Simulation summary

[HSE06+BSE] potassium palladium hydride K2PdH6 in Fm-3m, No. 225: excitation energy of the lowest-lying bright excitonic state = 3.799 eV, refractive index n at 589 nm with electron-hole interaction = 2.008
[HSE06+BSE] potassium zinc cobalt hydride KZnCoH6 in P312, No. 149, at the lattice parameters of RbZnCoH6: excitation energy of the lowest-lying bright excitonic state = 2.723 eV